First-principles data

* In3GaP2Sb2 in R3m, +2.4% biaxial strain in the (0001) plane: r2SCAN meta-GGA strain normal to the (0001) plane -1.224 %
* La4RhTe3 (lanthanum rhodium telluride) in P2/c: HSE06 hybrid DFT sizes of the largest moments within atomic spheres (Rh) 0.10 μB
* V2GaCl6 in C2/m: r²SCAN+rVV10 net magnetic moment 0.56 μB/atom
* BaSr3Zn2 intermetallic in C2/m, (110) facet, 4.3 Å film: HSE06 hybrid DFT (remark: doubtful: it includes the strain energy of another functional's geometry) surface energy 0.43 J/m2
* SrPtZn4 intermetallic in P-6m2: r2SCAN meta-GGA interband ε2 (0.5 eV) 133, interband ε2 (0.75 eV) 52, interband ε2 (1 eV) 27, interband ε2 (1.25 eV) 17, interband ε2 (1.5 eV) 14, interband ε2 (2 eV) 11
* Cd3O2S in Cc, V_{S}: HSE06 hybrid DFT (remark: further charges may be stable) transition level above valence band (+2/+1) 1.09 eV, transition level below conduction band (+2/+1) 0.05 eV, transition level above valence band (+1/0) 1.13 eV, transition level below conduction band (+1/0) 0.01 eV
* Eu2SiO4(CO3) in P-1, Eu-151 Moessbauer spectrometry: r2SCAN meta-GGA mean isomer shift against EuF3 0.9 mm/s
* BiHgI in C2/m: r²SCAN+rVV10 shifted to the HSE06 gap refractive index at long wavelengths 3.30, electronic permittivity 10.9, refractive index at 589 nm 3.95, birefringence at long wavelengths 0.670, birefringence at 589 nm 1.224, onset of direct absorption at 1 per μm 1.08 eV
* MgTiPd2Ga2 intermetallic in P-3m1: r2SCAN meta-GGA (remark: metallic, and in good metals electrons carry most of the heat) bulk over shear modulus 2.68, longitudinal sound speed 4.62 km/s, transverse sound speed 2.31 km/s, mean sound speed 2.59 km/s, Debye temperature 306 K, minimum lattice thermal conductivity 0.81 W/(m K)
* Sc2Cu4Be3 in Fmmm: r2SCAN meta-GGA field gradient Vzz (Sc) 0.77 ×10²¹ V/m², field gradient's asymmetry (Sc) 0.90, quadrupole coupling size (Sc) 4.09 MHz, highest NQR line (Sc) 0.801 MHz, field gradient Vzz (Cu) -1.56 ×10²¹ V/m², field gradient's asymmetry (Cu) 0.77
* Sr6ScRu2O12 (strontium scandium ruthenium oxide) in C2/m: r2SCAN meta-GGA magnetisation 0.20 T, spin polarisation at Fermi level -100 %
* In4NAs3 in Amm2: HSE03 volume 24.9 Å³/atom